Simulation summary

Calculations on BaMgZnGa2 (C2) with r2SCAN yield an electronic density of states near the Fermi level (within about 0.4 eV) of 0.427 states/eV per atom and a relative energy E_rel (reference: I-4m2 ordering) of -6.333 meV per atom.
Calculations on cubic Ti2C with r2SCAN yield an electronic density of states near the Fermi level (within about 0.4 eV) of 0.499 states/eV per atom.
Calculations on Sn2Fe9Si (Immm) with LDA yield an electronic density of states near the Fermi level (within about 0.4 eV) of 1.030 states/eV per atom, a spin polarization near EF of -11.96 % and a maximum local spin moment of 2.504 μ_B.
With r2SCAN, we obtain for Pd2Ti2ZrHf (I4/mmm) an electronic density of states near the Fermi level (within about 0.4 eV) of 0.703 states/eV per atom and an alloy formation enthalpy from the P4/mmm parent compounds ZrTiPd and HfTiPd of 1.575 meV per atom.
With r2SCAN, we obtain for Ag4CuIn3 (P3m1) an electronic density of states near the Fermi level (within about 0.4 eV) of 0.279 states/eV per atom.
With PBEsol, we obtain for Ni3CoCa4O4 (Fmmm) an electronic density of states near the Fermi level (within about 0.4 eV) of 0.385 states/eV per atom, a spin polarization near EF of -48.42 %, a maximum local spin moment of 0.933 μ_B and an alloy formation enthalpy from the P42/mmc parent compounds CaNiO and CaCoO of 8.735 meV per atom.
Calculations on DyFe4Si2 (P42/mnm) with r2SCAN yield an electronic density of states near the Fermi level (within about 0.4 eV) of 0.906 states/eV per atom, a spin polarization near EF of -34.35 % and a maximum local spin moment of 4.736 μ_B.
Calculations on Bi at the Nb position (site 2 of 2) in monoclinic Nb6C5 (site fraction 1/18) with PBEsol yield an electronic density of states near the Fermi level (within about 0.4 eV) of 0.329 states/eV per atom.
With HISS, we obtain for cubic BaFeO3 (Pm-3m) an electronic density of states near the Fermi level (within about 0.4 eV) of 0.088 states/eV per atom, a spin polarization near EF of 99.79 % and a maximum local spin moment of 3.855 μ_B.
With HSE06, we obtain for Al at the Zn position in ZnCu4Ca2Ge3 (P-4m2) (site fraction 1/4) an electronic density of states near the Fermi level (within about 0.4 eV) of 0.324 states/eV per atom.
With PBEsol, we obtain for Al4Ga2N5As (Cm) an electronic density of states near the Fermi level (within about 0.4 eV) of 0.048 states/eV per atom, a shear modulus (VRH average) of 76.28 GPa, a Hill-averaged Young's modulus of 196.6 GPa, a Hill-averaged Poisson ratio of 0.289, a Vickers hardness (empirical model) of 11.52 GPa and a longitudinal sound velocity vl (polycrystalline) of 7.644 km/s.
With PBEsol, we obtain for Nb3Ta8 (C2/m) an electronic density of states near the Fermi level (within about 0.4 eV) of 1.338 states/eV per atom, a shear modulus (VRH average) of 62.50 GPa, a Hill-averaged Young's modulus of 169.9 GPa, a Hill-averaged Poisson ratio of 0.359, a longitudinal sound velocity vl (polycrystalline) of 4.388 km/s and a polycrystalline shear wave velocity of 2.056 km/s.
With r²SCAN+D3(BJ)-ATM+SOC, we obtain for Zr13Re2Te12 (Cm) (far pair) an electronic density of states near the Fermi level (within about 0.4 eV) of 0.549 states/eV per atom.
With r2SCAN, we obtain for AlCr4N3 (P63/mmc) (in the Ti4AlN3 lattice) an electronic density of states near the Fermi level (within about 0.4 eV) of 0.378 states/eV per atom, a spin polarization near EF of 20.22 % and a maximum local spin moment of 2.929 μ_B.
With optPBE-vdW, we obtain for Bi at the Zr position (next to 3 C and 3 N) in Zr2Hf5C3N4 (Cm) (site fraction 1/6) an electronic density of states near the Fermi level (within about 0.4 eV) of 0.233 states/eV per atom.
With HSE06+D3(BJ), we obtain for As substituting for S (site 3 of 4) in TaSn3S8 (C2/m) (1 in 24) an electronic density of states near the Fermi level (within about 0.4 eV) of 0.122 states/eV per atom.
With PBEsol, we obtain for HgIn4SeTe2 (P2/m) an electronic density of states near the Fermi level (within about 0.4 eV) of 0.379 states/eV per atom.
With TM, we obtain for Hf4Zr3C7 (R-3m) an electronic density of states near the Fermi level (within about 0.4 eV) of 0.152 states/eV per atom.
With vdW-DF2, we obtain for W at the Sc position in HfScSb (P4/nmm) (site fraction 1/8) an electronic density of states near the Fermi level (within about 0.4 eV) of 0.872 states/eV per atom.
With PBEsol, we obtain for Nb5Te4 (I4/m) an electronic density of states near the Fermi level (within about 0.4 eV) of 0.612 states/eV per atom.
With r2SCAN, we obtain for Sn substituting for Mg (11-fold site) in Mg4Ag2Cu (R-3m) (1 in 16) an electronic density of states near the Fermi level (within about 0.4 eV) of 0.309 states/eV per atom.
With r2SCAN, we obtain for Ni9AuBi2 (P4/mmm) (on the lattice of Ni9AuSn2) an electronic density of states near the Fermi level (within about 0.4 eV) of 0.839 states/eV per atom, a spin polarization near EF of -32.57 % and a maximum local spin moment of 0.642 μ_B.
Calculations on HfSbTe4 (C2/m) (C2/m order with 67% unlike pairs) with LDA yield an electronic density of states near the Fermi level (within about 0.4 eV) of 0.479 states/eV per atom.
With PBEsol, we obtain for Pt at the Ag position (site 6 of 6) in CuAg2 (P3m1) (site fraction 1/24) an electronic density of states near the Fermi level (within about 0.4 eV) of 0.276 states/eV per atom.